Calculated properties

| Compound | Symmetry | Theory | Remark | Result |
|---|---|---|---|---|
| HfTaNi4Si4 | Cmmm, No. 65 | HSEsol | - | cell volume 253.8 Å³; number of formula units Z 2 |
| Cu2CdSiSe4 | I-4, No. 82 | PBEsol | - | volume of the conventional unit cell 353.5 Å³; number of atoms in the cell 16 |
| anti-Th3P4-type La4Bi3 | - | r²SCAN | - | unit cell volume (Z = 4) 963.3 Å³ |
| Ti6HfAl | P-6m2, No. 187 | r²SCAN | - | volume of the conventional unit cell (Z = 1) 141.6 Å³ |
| Mo2Ag2CoAl3 | P4mm, No. 99 | r²SCAN | - | unit cell volume (Z = 1) 120.7 Å³ |
| Ti6C3S2 | C2/m, No. 12 | PBEsol | - | conventional cell volume 282.1 Å³; number of formula units Z 2 |
| alpha-cristobalite GaPO4 | - | PBEsol | - | unit cell volume (Z = 4) 342.4 Å³ |
| Li2Ag | P6/mmm, No. 191 | WC | - | conventional cell volume (3 atoms) 47.01 Å³ |
| RbHf3TiN5 | P3m1, No. 156 | r²SCAN | - | unit cell volume (10 atoms) 133.5 Å³; volume per atom 13.35 Å³ |
| YFe10Si2 | Immm, No. 71 | r²SCAN | - | cell volume V (26 atoms) 336.4 Å³ |
| TiRu3B2 | Pmm2, No. 25 | r²SCAN | - | volume of the unit cell (18 atoms) 202.0 Å³; volume per atom 11.22 Å³ |
| NbTiC2 | P4/mmm, No. 123 | PBEsol | - | cell volume (4 atoms) 42.00 Å³ |
| L12 Ni3Sn | - | WC | - | volume of the conventional unit cell 50.02 Å³; number of atoms in the cell 4 |
| RbAgS | P4/nmm, No. 129 | PBEsol+D3(BJ) | - | cell volume V (6 atoms) 137.4 Å³ |
| SrSi2 | P63/mmc, No. 194 | r²SCAN | - | conventional cell volume 139.5 Å³; number of formula units Z 2; volume per atom 23.25 Å³ |
| GdO | R3m, No. 160 | PBEsol | - | volume of the unit cell (hexagonal axes, 6 atoms) 112.4 Å³ |
| CaAu2 | P6/mmm, No. 191 | PET-OMat-S (machine-learned potential) | - | unit cell volume (Z = 1) 69.63 Å³ |
| GaAlN2 | R3m | PET-OMAD-S+D3(BJ) (machine-learned potential) | - | unit-cell volume (hexagonal axes) 128.9 Å³; number of formula units Z 3 |
| Hf2FeIn | P4/mmm | PET-OMat-S (machine-learned potential) | - | conventional cell volume 75.29 Å³; number of formula units Z 1 |
| Mg4Sc4ZnAg | Cmmm, No. 65 | SevenNet-l3i5 (machine-learned potential) | doubtful: it relaxed to a cell whose proportions differ from the given one's by over 8% | cell volume 445.5 Å³; number of atoms in the cell 20 |
| CrRh2 | I4/mmm, No. 139 | r²SCAN | - | cell volume 77.93 Å³; number of formula units Z 2 |
| CaMg2S3 | Immm, No. 71 | HSE06 | - | volume of the unit cell (Z = 2) 232.9 Å³ |
| Cr2RuIr5 | I4/mmm, No. 139 | PBEsol | - | conventional cell volume (16 atoms) 214.0 Å³ |
| Li2RhIn | F-43m, No. 216 | r²SCAN | - | cell volume V (16 atoms) 245.8 Å³ |